Computed values

Formula, Space group, Method, Remark, Bulk over shear modulus, Longitudinal sound speed [km/s], Transverse sound speed [km/s], Mean sound speed [km/s], Debye temperature [K], Minimum lattice thermal conductivity [W/(m K)]
Ti2Ni2In, P4/mbm, DFT-r2SCAN, "metallic, and in good metals electrons carry most of the heat", 2.07, 5.80, 3.14, 3.51, 426, 1.1
marcasite-type FeP₂, -, DFT-r2SCAN, -, 1.11, 8.94, 5.72, 6.29, 805, 2.1